DFT results

SnPtO4 in Cmmm (+0.75% biaxial strain in the (100) plane) was studied in DFT-r2SCAN, where its distance from platinum to the furthest atom in its first coordination sphere equals 2.029 angstrom and its strain perpendicular to the (100) plane equals -0.252 %.